Simulation summary

crystal & space group & case & functional & remark & result \\
\hline
cubic LaAlO3 & Pm-3m & +2% biaxial strain in the (001) plane & DFT-PBEsol & - & strain energy per atom 10.12 meV/atom; average in-plane normal stress (+ tensile, − compressive) 7.308 GPa \\
scrutinyite (PbO$_2$) & - & +3.6% shear deformation between [001] and [100] & GAM & - & strain energy per atom 2.874 meV/atom; shearing stress 1.725 GPa \\
AlB$_3$N$_4$ & P-4m2 & -1.5% uniaxial deformation along [110] & GFN1-xTB (tight binding) & - & strain energy per atom 2.110 meV/atom; applied uniaxial stress (σ > 0 for tension) -6.227 GPa \\
ordered K$_{0.5}$Na$_{0.5}$NbO$_3$ & Pm & -0.75% (001) biaxial strain & DFT-PBEsol & - & strain energy per atom 0.948 meV/atom; average in-plane normal stress (+ tensile, − compressive) -1.683 GPa \\
Cu$_2$O & Pn-3m & +3% (111) biaxial strain & DFT-r2SCAN & - & strain energy per atom 3.531 meV/atom; average in-plane normal stress (+ tensile, − compressive) 1.775 GPa \\
SiO$_2$ & C222$_1$ & +3.6% shear deformation between [100] and [010] & DFT-PBEsol & - & strain energy per atom 1.193 meV/atom; shearing stress 0.792 GPa \\
Ru$_5$NiSi$_6$ & C2/m & +1% uniaxial deformation along [010] & SevenNet-l3i5 (machine-learned potential) & - & strain energy per atom 0.767 meV/atom; applied uniaxial stress (σ > 0 for tension) 1.927 GPa \\
NiSi$_2$P$_3$ & Imm2 & +3% uniaxial deformation along [100] & DFT-HSE06 & doubtful & strain energy per atom 7.479 meV/atom \\
ordered SrRhGe$_{0.5}$Si$_{0.5}$ & P4mm & -2% (001) biaxial strain & vdW-DF3-opt1 & doubtful & strain energy per atom 7.203 meV/atom \\
YScInN$_3$ & P3m1 & -1% (0001) biaxial strain & DFT (LDA) & - & strain energy per atom 3.386 meV/atom; average in-plane normal stress (+ tensile, − compressive) -4.469 GPa \\
ordered BeMgSe$_{1.5}$Te$_{0.5}$ & R3m & +1% uniaxial deformation along [1-100] & DFT-PBEsol & - & strain energy per atom 0.448 meV/atom; applied uniaxial stress (σ > 0 for tension) 0.628 GPa \\
Cs$_2$RbTlCl$_4$ & I4/mmm & -1% uniaxial deformation along [001] & PET-OMAD-S (machine-learned potential) & - & strain energy per atom 0.450 meV/atom; applied uniaxial stress (σ > 0 for tension) -0.392 GPa \\
Cs$_2$CoS$_2$F & P-3m1 & +0.75% uniaxial deformation along [0001] & SOGGA11 & - & strain energy per atom 0.109 meV/atom; applied uniaxial stress (σ > 0 for tension) 0.408 GPa \\
monoclinic Cu$_2$GeS$_3$ & - & +1% (010) biaxial strain & DFT-r2SCAN & - & strain energy per atom 1.731 meV/atom; average in-plane normal stress (+ tensile, − compressive) 1.502 GPa \\
BeZnS$_2$ & R3m & biaxially strained by +1.6% in the (0001) plane, cell otherwise fixed & DFT-PBEsol & - & strain energy per atom 4.556 meV/atom; average in-plane normal stress (+ tensile, − compressive) 3.048 GPa \\
ordered W$_{0.5}$Mo$_{0.5}$S$_2$ & P-6m2 & +4.5% (0001) biaxial strain & GFN1-xTB (tight binding) & doubtful: it relaxed to a cell whose proportions differ from the given one's by over 8% & strain energy per atom 43.23 meV/atom; average in-plane normal stress (+ tensile, − compressive) 8.279 GPa \\
ordered WGe$_{0.5}$Sn$_{1.5}$ & Cm & +6.75% shear deformation between [010] and [001] & PET-MAD-S 1.6 (machine-learned potential) & - & strain energy per atom 39.01 meV/atom; shearing stress 10.06 GPa \\
Sn$_3$Si$_5$GeC$_3$ & Cm & +3% (001) biaxial strain & PET-OMAD-S (machine-learned potential) & - & strain energy per atom 21.38 meV/atom; average in-plane normal stress (+ tensile, − compressive) 5.979 GPa \\
In$_3$S$_4$ & Cmmm & -3% [010] uniaxial strain, lateral dimensions fixed & PET-MAD-S 1.6 (machine-learned potential) & - & strain energy per atom 8.627 meV/atom; applied uniaxial stress (σ > 0 for tension) -4.292 GPa \\
Hg3Zn5S5Se3 & P3m1 & +1% biaxial strain in the (0001) plane, other dimensions held & MACE-MPA-0 (machine-learned potential) & - & strain energy per atom 1.700 meV/atom; average in-plane normal stress (+ tensile, − compressive) 1.114 GPa \\
Cu2HgPbS4 & I-42m & +2% biaxial strain in the (001) plane, other dimensions held & DFT-HSE06 & - & strain energy per atom 7.227 meV/atom; average in-plane normal stress (+ tensile, − compressive) 2.499 GPa \\
ordered Mg$_{0.5}$Cd$_{0.25}$Zn$_{0.25}$Te & Cm & -1.5% [001] uniaxial strain, lateral dimensions fixed & MACE-MPA-0 (machine-learned potential) & - & strain energy per atom 1.347 meV/atom; applied uniaxial stress (σ > 0 for tension) -0.859 GPa \\
hexagonal YSi$_2$ & - & +3.6% uniaxial deformation along [1-100] & SevenNet-0 (machine-learned potential) & - & strain energy per atom -0.875 meV/atom; applied uniaxial stress (σ > 0 for tension) -0.245 GPa \\
wurtzite MgSe & P6$_3$mc & biaxially strained by +3.6% in the (11-20) plane, cell otherwise fixed & PET-OMat-S (machine-learned potential) & - & strain energy per atom 20.39 meV/atom; average in-plane normal stress (+ tensile, − compressive) 3.149 GPa \\
Sc3S2 & R-3m & -3% biaxial strain in the (10-10) plane & DFT-r2SCAN & - & strain energy per atom 21.45 meV/atom; average in-plane normal stress (+ tensile, − compressive) -5.785 GPa \\
ordered In$_{0.5}$Al$_{0.5}$N & R3m & -1.5% (10-10) biaxial strain & SevenNet-0 (machine-learned potential) & - & strain energy per atom 5.826 meV/atom; average in-plane normal stress (+ tensile, − compressive) -4.762 GPa \\
Ta$_2$Cr$_2$AlC$_3$ & P6$_3$/mmc & biaxially strained by +1% in the (0001) plane, cell otherwise fixed & PET-OMat-S (machine-learned potential) & - & strain energy per atom 3.785 meV/atom; average in-plane normal stress (+ tensile, − compressive) 5.107 GPa \\
CoGa2 & P4/mmm & +1% biaxial strain in the (110) plane & MACE-MPA-0 (machine-learned potential) & - & strain energy per atom 1.913 meV/atom; average in-plane normal stress (+ tensile, − compressive) 2.033 GPa \\
ordered CdSiP$_{0.5}$Sb$_{0.5}$As & C2 & +1% uniaxial deformation along [010] & DFT-r2SCAN & - & strain energy per atom 0.509 meV/atom; applied uniaxial stress (σ > 0 for tension) 0.663 GPa \\
Sn$_3$TeSe$_8$ & R-3m & +2.25% shear deformation between [11-20] and [0001] & HSE06+D3(BJ) & - & strain energy per atom 0.505 meV/atom; shearing stress 0.286 GPa \\
KNiO$_6$I & P312 & +2.4% uniaxial deformation along [0001] & vdW-DF-C09 & - & strain energy per atom 1.234 meV/atom; applied uniaxial stress (σ > 0 for tension) 1.126 GPa \\
TiMnFePt & Pmmm & +2.4% uniaxial deformation along [001] & CHGNet 0.3.0 (machine-learned potential) & - & strain energy per atom 2.024 meV/atom; applied uniaxial stress (σ > 0 for tension) 1.750 GPa \\